Simulation summary

With r2SCAN with HSE06 band edges, we obtain for the C(O) defect in 2H-BaNiO3 (P63/mmc, hexagonal) a number of unpaired electrons in the +1 charge state of 1. With r2SCAN with HSE06 band edges, we obtain for the Li(Mg) defect in rhombohedral Mg3V2O8 (R-3m, rhombohedral) (remark: further charges may be stable) a number of unpaired electrons in the 0 charge state of 1 and a number of unpaired electrons in the -1 charge state of 0.00. With r2SCAN with HSE06 band edges, we obtain for the Li(Ca) defect in trigonal BaCa2MgSi2O8 (P-3, trigonal) (remark: further charges may be stable) a number of unpaired electrons in the 0 charge state of 1 and a number of unpaired electrons in the -1 charge state of 0.00. Calculations on the V(Sn) defect in monoclinic Ga4SnS7 (Pc, monoclinic) with r2SCAN with HSE06 band edges (remark: further charges may be stable) yield a number of unpaired electrons in the +2 charge state of 0.00, a number of unpaired electrons in the -1 charge state of 1 and a number of unpaired electrons in the -2 charge state of 0.00.